First-principles data

Li3CuMn8O16 [Pmm2] | r2SCAN+U | K0 139 GPa
CoSn3 [Cmce] | LDA | K0 94 GPa
AlVF5 [Immm] | r2SCAN+U | K0 112 GPa
GeSi2Se6 [C2/c] | r2SCAN+rVV10 | K0 27 GPa
YCu2Ge2 [I4/mmm] | r²SCAN | K0 111 GPa
NiIrSi [F-43m] | r²SCAN | K0 233 GPa